Computed values

LaTmCu2W4O16 in P1 / HSE / unit cell volume (Z = 1): 312.5 Å³